{"compound": "SnSiO4", "space_group": "Cmmm", "method": "GGA-PBEsol", "unit-cell volume [Å³]": 119.2, "number of formula units Z": 2}